Computed values

CoMn2O6 [P-31m, No. 162]; r2SCAN+U+rVV10; average volume per atom 10.3 Å³/atom